DFT results

crystal & symmetry & case & functional & remark & result & expt. \\
\hline
ScGaO$_3$ & P6$_3$cm, no. 185 & - & r²SCAN & - & highest polar longitudinal frequency 734 cm-1 & - \\
θ-Al2O3 & C2/m & (100) surface, ending in O over AlO, from the bulk band edges & HSE06 & - & surface ionization energy 7.8 eV & - \\
ScZrPt$_4$Si$_2$ & Amm2, no. 38 & - & r²SCAN & - & shear modulus 86.4 GPa; Young's modulus 227 GPa; Poisson ratio 0.31; density 12.6 g/cm³; hydrostatic bulk modulus 201 GPa; universal anisotropy index 0.32 & - \\
tetragonal CaWO$_4$ (101) on cubic BAs (110) & - & - & r2SCAN+rVV10 with HSE06 band edges & - & valence offset (film less substrate) -3.17 eV; conduction offset (film less substrate) 0.656 eV & - \\
Zr$_6$N$_2$O & P-31m, no. 162 & - & PBEsol & - & volume 16 Å³/atom & - \\
HfRuGe & P-6m2 & - & PBEsol & - & volume 16 Å³/atom & - \\
Ti10SiSb5 & I422 & face: (0 0 1) & r²SCAN & - & mean surface energy of the equilibrium shape 1.41 J/m²; share of the equilibrium shape on its main form of face 29 %; flatness of the equilibrium shape 1.15; elongation of the equilibrium shape 1; sphericity of the equilibrium shape 0.98; formation energy of a 5 nm particle -0.414 eV per atom & - \\
SnHg4Se2Te3 & R3m & on the lattice of SnPb4Se2Te3 & PBEsol & - & density of states within about 0.2 eV of the Fermi level 0.268 states/eV per atom & - \\
YScB$_4$ & Immm, no. 71 & - & r²SCAN & - & mean Bader basin volume (Y) 12.7 Å³; mean Bader basin volume (Sc) 10.1 Å³; mean Bader basin volume (B) 11.0 Å³ & - \\
PdAg2Au & P4/mmm & - & r²SCAN & - & electrons per atom (filled shells, Pd 4d) 9.5; band centre from the Fermi level (filled shells, Pd 4d) -2.03 eV; electrons per atom (filled shells, Ag 4d) 9.9; band centre from the Fermi level (filled shells, Ag 4d) -4.43 eV; electrons per atom (filled shells, Au 5d) 9.8; band centre from the Fermi level (filled shells, Au 5d) -4.12 eV & - \\
Al$_2$Te$_3$ & Cc, no. 9 & at 1 GPa & r²SCAN & - & static permittivity 10 & - \\
Ba$_2$AgTeO$_6$ & I4/m, no. 87 & - & HSE06 & - & electronic permittivity 5.38; refractive index 2.32; birefringence 0.416; reflectance below the gap 0.158; electronic polarisability 20.9 Å³ per formula unit & - \\
NiIrCuSn & F-43m, no. 216 & - & r²SCAN & - & states at Fermi level with spin-orbit coupling 0.56 per eV per atom & - \\
BaNi(CO$_3$)$_2$ & R-3, no. 148 & - & r2SCAN+U & - & quadrupole coupling size (O) 7.92 MHz; highest NQR line (O) 2.11 MHz & - \\
K$_2$TaSbO$_6$ & Fm-3m, no. 225 & - & r²SCAN & - & net moment 0.0 μB/atom & - \\
zinc-blende AlAs & F-43m, no. 216 & - & MS2 & - & elastic constant C33 119 GPa; elastic constant C44 58.4 GPa; elastic constant C66 58.4 GPa & C44 59 GPa \\
fluorite-type SrCl$_2$ & Fm-3m, no. 225 & hole carriers & HSE06 + SOC & - & Seebeck coefficient at 600 K (doping 1e+18 per cm³) 753 μV/K; Seebeck coefficient at 600 K (doping 1e+19 per cm³) 555 μV/K; Seebeck coefficient at 600 K (doping 1e+20 per cm³) 358 μV/K; Seebeck coefficient at 600 K (doping 1e+21 per cm³) 170 μV/K & - \\
SrLaSn$_2$ & P4/mmm, no. 123 & - & r²SCAN & - & states at the Fermi level per eV per atom of its element (Sr 4d) 0.27; states at the Fermi level per eV per atom of its element (La 5d) 0.66; states at the Fermi level per eV per atom of its element (La 4f) 0.12; states at the Fermi level per eV per atom of its element (Sn 5s) 0.040; states at the Fermi level per eV per atom of its element (Sn 5p) 0.46 & - \\
Rb$_4$AlGa$_3$Si$_2$Ge$_2$ & Imm2, no. 44 & - & PBEsol & doubtful: the gap is so narrow that the bands may be crossed or inverted & computed band gap 0.1 eV & - \\
Ni$_2$HfAl & P6$_3$/mmc, no. 194 & - & r²SCAN & - & reflectance (450 nm) 45 %; reflectance (550 nm) 41 %; reflectance (633 nm) 41 %; reflectance (650 nm) 42 % & - \\
Y$_2$Ga$_3$Sn$_3$ & Pmmm, no. 47 & - & r²SCAN & - & states at Fermi level with spin-orbit coupling 0.41 per eV per atom & - \\
CuInSe$_2$ & Cmmm, no. 65 & P2/m order with 67% unlike pairs & PBEsol & - & density 6.697 g/cm³; mean distance to the nearest neighbour 2.500 Å & CuInSe2 (I-42d): density 5.75 g/cm³ \\
Ag4In19Pb & Cm & - & SOGGA11 & - & density of states within about 0.4 eV of the Fermi level 0.426 states/eV per atom & - \\
h-MnScO$_3$ & - & - & r2SCAN+U & - & specific heat at 300 K 0.646 J/(g K) & - \\
InBO$_3$ & P-62c, no. 190 & - & G0W0@r2SCAN (with r2SCAN's spin-orbit coupling added) & - & computed least direct gap by G0W0 with spin-orbit coupling 5.94 eV; computed excess of the least direct gap over the band gap by G0W0 with spin-orbit coupling 0.70 eV & - \\
CsC$_2$O$_2$ & C2/m, no. 12 & - & HSE06 & - & computed band gap 4.2 eV & - \\
CsNaCeSe$_3$ & P2$_1$/m, no. 11 & - & r2SCAN+rVV10 shifted to the HSE06 gap & - & refractive index at 589 nm (at 25° from a) 2.47; refractive index at 589 nm (at 43° from c) 3.03; refractive index at 589 nm (along b) 3.19 & - \\
PbGeS2 & P4/mmm & - & GAM & - & elastic constant C33 107.1 GPa; elastic constant C44 25.46 GPa; Poisson's ratio (Hill average) 0.232; longitudinal speed of sound in a polycrystal 4.037 km/s; transverse speed of sound in a polycrystal 2.385 km/s; elastic Debye temperature 266.7 K & - \\
Ac2Fe3CoSi4 & P-4m2 & - & r²SCAN & - & electrons per atom (filled shells, Co 3d) 7.9; band centre from the Fermi level (filled shells, Co 3d) -2.15 eV; electrons per atom (filled shells, Si 3p) 3.0; band centre from the Fermi level (filled shells, Si 3p) -3.02 eV & - \\
ZrTiSe$_3$Te & P3m1, no. 156 & Nb$_{Ti}$, 1 in 4 & r²SCAN & doubtful: it includes the strain energy of another functional's geometry & substitution energy 1.2 eV & - \\
hexagonal La$_2$O$_3$ & - & at 300 K & r²SCAN & - & median free path (heat carriers) 9.7 nm; median speed (heat carriers) 2.9 km/s; median lifetime (heat carriers) 3.6 ps & - \\
C$_{13}$H$_{15}$Cl$_2$NO$_2$ & P-1, no. 2 & - & r2SCAN+rVV10 shifted to the HSE06 gap & - & refractive index at 589 nm (at 27° from a) 1.58; refractive index at 589 nm (at 27° from b) 1.85; refractive index at 589 nm (at 39° from c) 2.66 & - \\